Simulation summary

A neutral vacancy on the silver sublattice in Ag1 Pt7 (Fm-3m) (32-site supercell) was studied in DFT (PBEsol), where its density of states within about 0.4 eV of the Fermi level equals 1.179 states/eV per atom.
Within r2SCAN with HSE06 band edges, a fluorine-on-oxygen substitution in Ruddlesden–Popper Ba3Sn2O7 (Wyckoff position 4e at (0, 0, 0.31)) (remark: further charges may be stable) is found to have a transition level above valence band (+1/0) of 3.52 eV and a transition level below conduction band (+1/0) of 0.02 eV.
O12 Pb3 Yb4 (P-1) was studied in r2SCAN meta-GGA, where its electron mass (at 24° from [111]) equals 43 m_e.
F7 H1 K3 Nb1 O1 (C2/c) was studied in HSE06 hybrid DFT, where its calculated band gap equals 6.31 eV.